DFT results

Cu2CoSeO6 in P-1 by r²SCAN+U → conduction-band effective mass at 7° from [1−10] 2.5 m₀, conduction-band effective mass at 18° from [11−1] 7.3 m₀, electron mass 19° off the c-axis 12 m₀